DFT results

Q: What does GGA-PBEsol give for fcc Lu?
A: The volume of the unit cell is 110.2 Å³ and the number of atoms in the cell is 4.

Task: estimate the PET-MAD-S 1.6 (machine-learned potential) result for Pt2Pd in I4/mmm.
Answer: cell volume V 91.46 Å³ and number of atoms in the cell 6

Q: What does MACE-MPA-0 (machine-learned potential) give for Ga3BP4 in No. 121?
A: The unit cell volume is 583.3 Å³, the number of formula units Z is 4 and the volume per atom is 18.23 Å³.

Q: What does GGA-PBE give for Ti3Co3GeSi2 in No. 174?
A: The cell volume is 119.1 Å³ and the number of atoms in the cell is 9.

Q: What does r²SCANh give for NiAs-type VTe in No. 194?
A: The volume of the unit cell is 93.56 Å³ and the number of atoms in the cell is 4.

Q: What does MACE-MPA-0 (machine-learned potential) give for Cs2LiGaCl6 in R-3m?
A: The cell volume (hexagonal axes) is 1688 Å³ and the number of formula units Z is 6.

Task: estimate the r²SCAN+rVV10 result for Er2RhSi3 (erbium rhodium silicide) in No. 20.
Answer: unit cell volume 447.4 Å³ and number of atoms in the cell 24

Q: What does optB88-vdW give for L10 NiCu in No. 123?
A: The unit cell volume is 22.55 Å³ and the number of formula units Z is 1.

Task: estimate the PET-MAD-S 1.6 (machine-learned potential) result for AsAlNSb in No. 160.
Answer: cell volume (hexagonal axes, 12 atoms) 246.8 Å³

Q: What does GGA-PBEsol give for Cd2Zn2S3Se in P3m1?
A: The volume of the conventional unit cell is 181.5 Å³ and the number of formula units Z is 1.

Task: estimate the GGA-PBEsol result for TiRuAgPt in Pmmm.
Answer: unit cell volume (4 atoms) 58.98 Å³ and volume per atom 14.74 Å³

Task: estimate the GGA-PBEsol result for OsGa2 in Fddd.
Answer: unit cell volume (Z = 8) 336.7 Å³ and volume per atom 14.03 Å³

Q: What does rSCAN give for ZrS2 in Fd-3m?
A: The unit cell volume (Z = 16) is 1140 Å³ and the volume per atom is 23.76 Å³.

Q: What does r2SCAN meta-GGA give for Er3Ru4Al12 in P63/mmc?
A: The cell volume V (38 atoms) is 626.2 Å³.

Task: estimate the r2SCAN meta-GGA result for Ag2Al2STe3 in No. 5.
Answer: unit cell volume 448.4 Å³, number of formula units Z 2 and volume per atom 28.02 Å³

Task: estimate the HSE06+D3(BJ) result for C12H8N2S4 in No. 2.
Answer: unit cell volume 303.6 Å³, number of atoms in the cell 26 and volume per atom 11.68 Å³

Task: estimate the GGA-PBE result for PtRu3GeSi3 in No. 6.
Answer: unit cell volume 114.7 Å³, number of atoms in the cell 8 and volume per atom 14.34 Å³

Task: estimate the PBE+D3 result for N2S3Cl2 in No. 4.
Answer: unit cell volume (Z = 2) 309.1 Å³

Task: estimate the HSE06 hybrid DFT result for Rb2TlFeO4 (rubidium thallium iron oxide) in No. 82 (remark: not the ground state).
Answer: volume of the unit cell (Z = 2) 302.3 Å³

Q: What does r2SCAN meta-GGA give for the Fe-Rh-Au compound Fe2RhAu in No. 123?
A: The volume of the conventional unit cell is 56.16 Å³, the number of formula units Z is 1 and the volume per atom is 14.04 Å³.

Q: What does SG4 give for the Au-Zn compound AuZn in No. 129?
A: The volume of the unit cell is 62.63 Å³ and the number of atoms in the cell is 4.

Task: estimate the r2SCAN meta-GGA result for the Mg-Pd-Zn compound MgPd2Zn in No. 123.
Answer: unit cell volume 59.16 Å³ and number of atoms in the cell 4

Q: What does WC give for Li2Cu6ZrTiTe8 in F-43m?
A: The unit cell volume is 1783 Å³, the number of formula units Z is 4 and the volume per atom is 24.76 Å³.

Q: What does r2SCAN meta-GGA give for Zr4MnFe3 in P4/mmm?
A: The unit cell volume (Z = 1) is 137.0 Å³.